{"formula": "monoclinic Cu3Mn2O6Sb", "sg": "C2/m", "xc": "r²SCAN+U", "compression modulus [GPa]": 126}
{"formula": "Zr3SSe5", "sg": "P3m1", "case": "-1% biaxial strain in the (0001) plane", "xc": "GFN1-xTB (tight binding)", "remark": "doubtful: it relaxed to a cell whose proportions differ from the given one's by over 8%", "volume [Å³/atom]": 23.7}
{"formula": "tetragonal Mo6TiV", "sg": "P4/mmm", "xc": "r²SCAN", "second-order elastic constant C11 [GPa]": 360, "second-order elastic constant C12 [GPa]": 217, "second-order elastic constant C13 [GPa]": 153, "second-order elastic constant C33 [GPa]": 422, "second-order elastic constant C44 [GPa]": 73.4, "second-order elastic constant C66 [GPa]": 134}
{"formula": "SrCa2P2", "sg": "P-3m1", "case": "interstitial H, in the growth that favours it most", "xc": "r²SCAN+rVV10 with HSE06 band edges", "remark": "further charges may be stable", "ΔHf (EF = E_VBM + Eg/2) [eV]": 1.11}
{"formula": "CdMoTeO6", "sg": "P-421m", "xc": "vdW-DF2", "E_form [eV atom⁻¹]": -1.74}
{"formula": "orthorhombic CGeTi3", "sg": "Cmcm", "xc": "r²SCAN", "minimum titanium–carbon bond distance d_min [Å]": 2.12, "minimum titanium–germanium bond distance d_min [Å]": 2.65}
{"formula": "HgZn3Se4", "sg": "P3m1", "xc": "TASK", "average electron effective mass [m0]": 0.14}
{"formula": "orthorhombic CuLaSn3", "sg": "Cmmm", "xc": "r²SCAN", "L*": 80, "CIELAB a* (+ red, − green)": -1, "color parameter b*": 3, "CIELAB chroma C*": 3}